{"formula": "Nb2La5O12", "sg": "C2/m, #12", "xc": "DFT-r2SCAN", "nearest-neighbour bond length d(Nb–O) [Å]": 1.96, "nearest-neighbour bond length d(La–O) [Å]": 2.42}
{"formula": "HoOCl", "sg": "P4/nmm", "case": "electrons", "xc": "DFT-HSE06", "peak relaxation-time-normalized power factor at room temperature [×10¹⁰ W/(m K² s)]": 7.8, "peak relaxation-time-normalized power factor at 600 K [×10¹⁰ W/(m K² s)]": 38, "peak relaxation-time-normalized power factor at 900 K [×10¹⁰ W/(m K² s)]": 79}
{"formula": "Al3CuPd2Y3", "sg": "P-62m, #189", "xc": "DFT-r2SCAN", "EFG Vzz (Cu) [×10²¹ V/m²]": -2.33, "quadrupole asymmetry parameter for copper": 0.00, "magnitude of the Cu quadrupole coupling constant [MHz]": 12.4, "highest-frequency Cu NQR line [MHz]": 6.19, "EFG Vzz (Al) [×10²¹ V/m²]": 0.52, "quadrupole asymmetry parameter for aluminum": 0.20}
{"formula": "LaTe3", "sg": "Cmcm, #63", "case": "La vacancy diffusion, path: the easiest that leads in all three directions", "xc": "r2SCAN+rVV10 on a learned potential's paths", "migration energy for three-dimensional diffusion [eV]": 5.13}